crystal	space group	theory	cell volume V (Z = 1) [Å³]	volume per atom [Å³]
SrCd	Pm-3m	DFT-PBE	67.47	33.74